1. orthorhombic BaAgBi3 (Pmn2_1, no. 31): r2SCAN+rVV10 formation energy -0.4 eV/atom
2. clinoenstatite (MgSiO3) (P21/c): r2SCAN, of the electrons alone, at long wavelengths refractive index 1.654, birefringence 0.010 [experiment: refractive index = 1.654 (clinoenstatite, at 589 nm), size of the birefringence = 0.009 (clinoenstatite, single crystal, at 589 nm)]
3. delafossite LaCuO2, electrons: PBEsol on HSE06 bands (remark: Along at least one direction, the mobility isn't converged; The power factor isn't converged with the carriers' mesh of wavevectors) conductivity mass at 300 K (a) 0.63 m_e, conductivity mass at 300 K (c) 0.94 m_e
4. cubic AmTe (americium monotelluride) (Fm-3m, no. 225): r2SCAN+rVV10 volume 33 Å³/atom